First-principles data

Task: estimate the r2SCAN+U result for MgMo₂O₄ [Fd-3m, cubic].
Answer: theoretical Kane energy E_P of the lowest direct interband transition 0.01 eV, theoretical absorption onset offset E_onset − E_g 0.42 eV, optical anisotropy Δn (589 nm) 0.011 and real part of the complex refractive index at 589 nm 2.21

Task: estimate the r2SCAN with HSE06 band edges result for a vacant oxygen site in 1:2 ordered perovskite Ba₃MgTa₂O₉ (6i, frac. coords. 0.17 0.83 0.68, growth conditions minimizing the defect's E_form) (remark: further charges may be stable).
Answer: formation energy for E_F in the middle of the band gap -1.29 eV

Task: estimate the r²SCAN result for HfCo6Al5 [Cmmm].
Answer: mean atomic volume 12.2 Å³/atom

Q: What does r2SCAN+rVV10 give for the ZrGe (110) [Pnma]/CdP₂ (100) [Pna2₁] interface (remark: this method failed a lab check: work of separation)?
A: The work of separation is 1.23 J m⁻².